Simulation summary

Compound  Space group  Method  Remark  Result
Mg2Ga2Se3S2  P-3m1, #164  r2SCAN+rVV10 and r2SCAN  -  electron–LO-phonon coupling constant α_e 0.601; electron polaron binding energy 21 meV; polaron-renormalized electron effective mass 0.19 m_0; mean longitudinal optical phonon energy 35 meV
Ba-Ga-Al compound BaGa2Al2  I4/mmm, #139  DFT-r2SCAN  metallic, and in good metals electrons carry most of the heat  electronic thermal conductivity at 300 K from the Wiedemann–Franz law (PBEsol) 27 W/(m·K); bulk-to-shear modulus ratio 1.68; speed of longitudinal sound waves 4.48 km/s; transverse speed of sound 2.58 km/s; Debye-averaged speed of sound 2.86 km/s; characteristic Debye temperature Θ 299 K; lower limit of lattice thermal conductivity 0.66 W/(m·K)